{"compound": "Sr₃LuBi₃", "space_group": "P2₁3", "system": "temperature: 600, bands: hse06, carriers: holes, doping: 19", "method": "AMSET without the carriers' screening of phonons (r2SCAN's bands fitted to HSE06's, with spin-orbit coupling)", "μh (AMSET, 600 K) [cm2/V·s]": 91, "AMSET hole mobility along the second-best axis at 600 K [cm2/V·s]": 91, "POP share of the total hole scattering rate at 600 K (pure crystal) [%]": 98, "1/τ_POP (holes, pure crystal, 600 K) [per ps]": 85.5, "μh (p = 10¹⁹ cm⁻³, 600 K, AMSET) [cm2/V·s]": 83, "σ (p = 10¹⁹ cm⁻³, 600 K, AMSET) [S/cm]": 134}
{"compound": "K₂PtSe₂", "space_group": "Immm", "method": "AMSET without the carriers' screening of phonons (r2SCAN's bands fitted to HSE06's, with spin-orbit coupling)", "μh (AMSET, 600 K) [cm2/V·s]": 2, "maximum p-type power factor at 600 K from AMSET [μW/(cm K²)]": 10.7, "AMSET-predicted Seebeck coefficient α at nh = 10¹⁹ cm⁻³ and T = 600 K [μV K⁻¹]": 609, "maximum p-type thermoelectric figure of merit at 600 K (assumed κL)": 0.53, "AMSET hole mobility along the second-best axis at 600 K [cm2/V·s]": 1, "1/τ_POP (holes, pure crystal, 600 K) [per ps]": 568.8}